First-principles data

At the DFT-r2SCAN level, trigonal IrAlBaO₆ (P312, No. 149) shows a mh (∥ ab) of 3.4 m₀ and a mh* along c of 5.7 m₀.
According to r²SCAN+rVV10, C14H14Cl2CoN4 (P21) has an effective mass of holes in the a direction of 49 m₀.
According to r²SCAN+rVV10, monoclinic LaICl₂ (P2₁/m, No. 11) has a valence-band hole effective mass at an angle of 4° to a of 0.94 m₀, a mh* (∥ b) of 3.3 m₀ and a mh* (4° from c*) of 19 m₀.
At the r²SCAN+U level, orthorhombic NiCuF₄ (Cmmm, No. 65) shows a mh* along c of 2.0 m₀ and a mh* (∥ b) of 7.8 m₀.
According to r²SCAN+rVV10, C13H10CdCl2N6 (P-1) has a mh* at 11° from [101] of 5.6 m₀, a mh* at 15° from [111̄] of 24 m₀ and a mh* at 11° from [11̄1̄] of 37 m₀.
According to DFT-r2SCAN, tetragonal AlNi₂Zr₂Sb (I4̄2d, No. 122) has a mh (∥ ab) of 1.2 m₀ and a mh* along c of 11 m₀.
According to r²SCAN+U, monoclinic WFeZn₂O₆ (P2₁/c, No. 14) has a mh* (∥ b) of 16 m₀, a mh* (14° from c*) of 30 m₀ and a valence-band hole effective mass at an angle of 14° to a of 45 m₀.
According to DFT-r2SCAN, tetragonal PaRbO₂S (P4mm, No. 99) has a mh (∥ ab) of 1.2 m₀ and a mh* along c of 1.2 m₀.